{"formula": "Sr2Mn2O5(1 1 1) surface", "sg": "Pbam, No. 55", "xc": "DFT-r2SCAN", "surface formation energy [J/m²]": 1.24}